According to r2SCAN+U+rVV10, Cr2F12Mg [P-1] has a phonon free energy at 50 K of 63 meV atom⁻¹, a phonon free energy at 100 K of 61 meV atom⁻¹, a phonon free energy at 200 K of 49 meV atom⁻¹, a phonon free energy at 298 K of 31 meV atom⁻¹, a phonon free energy at 600 K of -64 meV atom⁻¹ and a phonon free energy at 1000 K of -244 meV atom⁻¹.

According to HSE06, AlKO8W2 [P-3m1] has a theoretical electronic band gap of 6.3 eV.

According to rev-vdW-DF2, MnBr2 [P-3m1] has an average volume per atom of 26 Å^3/atom.

At the r²SCAN level, the (001) surface of V3CP [Cmcm] (ending in V over C) shows an electron work function of 4.0 eV.

At the r2SCAN with HSE06 band edges level, a Zn vacancy (V_Zn) in Hg2S3Zn [Cmc2_1] (growth conditions giving the lowest defect formation energy) (remark: further charges may be stable) shows a ΔEf(q = -2) with the Fermi energy at the VBM of 3.00 eV.

At the r2SCAN+SOC level, negative charge carriers (e⁻) in ordered Mg0.5Zn0.5O [Pna2_1] shows a largest ratio of power factor to scattering time at room temperature of 2.3 ×10¹⁰ W/(m K² s), a largest ratio of power factor to scattering time at 600 K of 6.4 ×10¹⁰ W/(m K² s) and a largest ratio of power factor to scattering time at 900 K of 12 ×10¹⁰ W/(m K² s).

At the r²SCAN level, ZnSeO3 [Pbca] shows an elastic shear modulus of 26.8 GPa, a modulus of elasticity of 69.4 GPa, a Poisson ratio (ν) of 0.30, a ρ of 4.73 g/cc, an inverse volume compressibility of 45.6 GPa and a universal anisotropy of 2.3. As measured, ZnSeO3 (β) has a density of 4.71 g/cm³.

According to r²SCAN, CrZr2NbN4 [I-4m2] (spins alternating (101) planes) (remark: doubtful: it includes the strain energy of another functional's geometry) has a total energy with respect to the ferromagnetically initialized calculation of 76.01 meV per Cr atom.

At the PET-OMat-S (machine-learned potential) level, WCu2Ni [P4/mmm] shows a C11 of 233.6 GPa, a C12 of 253.9 GPa, a C13 of 154.0 GPa, a C33 of 237.9 GPa and a C44 of 62.41 GPa.

According to r²SCAN, WNi8Pt3 [Pm] has a magnitude of the Pt spin magnetic moment with spin-orbit coupling of 0.14 μ_B and a net μ_spin (SOC) of 5.53 μB per formula unit.

According to r2SCAN+rVV10 shifted to the HSE06 gap, CdI2 [P-3m1] has an ordinary refractive index at 589 nm of 2.35 and a c-axis refractive index at 589 nm of 2.32. In the lab, CdI2 (phase not stated) shows a refractive index of 2.7 (at 600 nm).

According to r2SCAN with HSE06 band edges, a W vacancy (V_W) in Ca2MgO6W [P2_1/c] (remark: further charges may be stable) has a (+4/+3) transition level below the conduction band of 4.17 eV, a (+3/+2) triple donor level above the valence band of 1.17 eV, a (+3/+2) triple donor level below the conduction band of 3.68 eV, a (+2/0) transition level above the valence band of 2.24 eV and a (+2/0) transition level below the conduction band of 2.61 eV.

At the r2SCAN+rVV10 level, Cl8Ga3Rb [C2/m] shows a formation energy of -1.5 eV atom⁻¹.

According to r²SCAN, SrScPd [P4/nmm] has a density of states at the Fermi level of 0.91 per eV per atom.

According to r2SCAN+U, As2O8SrV [C2/m] has an As–O nearest-neighbor distance of 1.65 Å, a V–O nearest-neighbor distance of 1.85 Å and a Sr–O nearest-neighbor distance of 2.56 Å.

At the r2SCAN+rVV10 level, As6Ba5Ga2 [Pbam] shows an unscreened plasma frequency of 0.31 eV, a Fermi-surface rms average of vF of 1.81 ×10⁵ m/s, a minimum plasma frequency of 0.13 eV, a ħω_p (max) of 0.47 eV and a product of resistivity and electron mean free path along the most favourable axis of 485 ×10⁻¹⁶ Ω m².

At the r²SCAN level, ClCsCu3O10Ti2Zn2 [P-3m1] shows an average volume per atom of 16 Å^3/atom.

According to r²SCAN, Co10Cu2MoW3 [P4/mmm] (external pressure of 5 GPa) has an average volume per atom of 11 Å^3/atom.

According to r²SCAN, Ba3InPd3 [Cmcm] has a Ba 5d partial density of states at the Fermi level per eV per Ba atom of 0.74, a Pd 4d partial density of states at the Fermi level per eV per Pd atom of 0.29, an In 5s partial density of states at the Fermi level per eV per In atom of 0.066 and an In 5p partial density of states at the Fermi level per eV per In atom of 1.08.

At the r2SCAN0 level, AlCsO2 [Fd-3m] shows an optical permittivity ε_opt of 2.92, a lowest optical phonon frequency at Γ of 76 cm⁻¹ and a highest Γ-point phonon frequency including LO–TO splitting of 947 cm⁻¹.

At the r²SCAN level, B2CCo2NY2 [P4mm] shows a principal component of the electric field gradient at the cobalt site of 4.33 ×10²¹ V/m², a quadrupole asymmetry parameter for cobalt of 0.09, an unsigned quadrupole coupling constant (QCC) of Co of 44.0 MHz, a highest zero-field quadrupole resonance frequency of the Co nuclei of 9.41 MHz, a principal component of the electric field gradient at the carbon site of -0.99 ×10²¹ V/m² and a quadrupole asymmetry parameter for carbon of 0.00.

At the HISS+SOC level, a free-standing 2D crystal of Te2W [P-6m2] (1-layer-thick film) shows a theoretical smallest valence-to-conduction band gap at the same k-point of 1.067 eV.

According to r²SCAN, BiCaCuS3 [P2_1/m] has a static relative permittivity of 33.

According to r2SCAN shifted to the HSE06 gap+SOC, MgPbAt4 [C2/m] has a zero-frequency electronic refractive index of 2.71, an optical permittivity ε_opt of 7.35, a refractive index at 589 nm of 3.39, a long-wavelength birefringence of 0.199, a birefringence at a wavelength of 589 nm of 0.336 and a photon energy hν at the 1 per micron onset of direct absorption of 1.76 eV.